DFT results

| compound | symmetry | method | remark | result | experimental value |
|---|---|---|---|---|---|
| Ag3YSe3 | R-3, no. 148 | r2SCAN | - | energy above hull 24 meV/atom; cohesive energy 3.75 eV/atom; density 6.47 g/cm³ | - |
| HgPrRbTe3 | Cmcm, no. 63 | r2SCAN+rVV10 | 4f levels left out | energy above hull 0.0 meV/atom; density 6.16 g/cm³; formation energy with spin-orbit coupling -1.174 eV/atom | - |
| C10H20N4O3 | P-1, no. 2 | r2SCAN+rVV10 | - | energy above hull 177 meV/atom; cohesive energy 4.36 eV/atom; density 1.39 g/cm³ | - |
| HfLiCsS3 | Cmcm, no. 63 | r2SCAN | - | energy above hull 14 meV/atom; cohesive energy 4.65 eV/atom; density 4.73 g/cm³; formation energy with spin-orbit coupling -1.738 eV/atom | - |
| alpha-cristobalite silicon dioxide | - | r2SCAN | - | energy above hull 7 meV/atom; cohesive energy 6.46 eV/atom; density 2.32 g/cm³ | cohesive energy 6.4 eV per atom (α-cristobalite), density 2.3 g/cm³ (low cristobalite, 296 K) |
| Bi2Sr6AsN | P21/c, no. 14 | r2SCAN+rVV10 | - | energy above hull 50 meV/atom; cohesive energy 3.59 eV/atom; density 5.18 g/cm³; formation energy with spin-orbit coupling -1.111 eV/atom | - |
| V2YK2RbO8 | P-3m1, no. 164 | r2SCAN | - | energy above hull 0.0 meV/atom; cohesive energy 5.57 eV/atom; density 3.44 g/cm³ | - |
| Ag2PoBr8 | C2/m | r2SCAN+rVV10 | - | energy above hull 64 meV/atom; cohesive energy 2.21 eV/atom; density 4.81 g/cm³; formation energy with spin-orbit coupling -0.296 eV/atom | - |
| Sn2Rb3I5Br2 | I4/mmm, no. 139 | r2SCAN+rVV10 | - | energy above hull 79 meV/atom; cohesive energy 2.79 eV/atom; density 3.87 g/cm³; formation energy with spin-orbit coupling -1.139 eV/atom | - |
| PdCdAg2Cl6 | P1, no. 1 | r2SCAN+rVV10 | - | energy above hull 55 meV/atom; cohesive energy 2.85 eV/atom; density 4.62 g/cm³ | - |
| SnGaF4 | C2/m, no. 12 | r2SCAN | - | energy above hull 126 meV/atom; cohesive energy 4.01 eV/atom; density 4.59 g/cm³; formation energy with spin-orbit coupling -2.404 eV/atom | - |
| VPbTlO5 | C2/c, no. 15 | r2SCAN | - | energy above hull 0.0 meV/atom; cohesive energy 4.73 eV/atom; density 7.50 g/cm³; formation energy with spin-orbit coupling -1.700 eV/atom | - |